Simulation summary

ordered W0.5Mo0.5N in Pmc21 / GGA-PBEsol / unit cell volume: 79.39 Å³ / number of atoms in the cell: 8
Fe3Al2Si4 in Cmcm / r²SCAN / unit cell volume (36 atoms): 438.5 Å³